* Lu$_{2}$Fe$_{17}$ (space group No. 166): PBEsol average DOS within approximately ±0.4 eV of the Fermi level 1.282 states/eV per atom, spin polarization around the Fermi energy 4.08 %, largest on-site spin moment 2.404 Bohr magnetons
* Ca4MgSi2N6 (space group Fddd), Al on Si's site, in the growth that favours it most: r²SCAN with HSE06 band edges (remark: further charges may be stable) formation energy (charge 0, Fermi level at VBM) 1.61 eV, formation energy (charge -1, Fermi level at VBM) 2.17 eV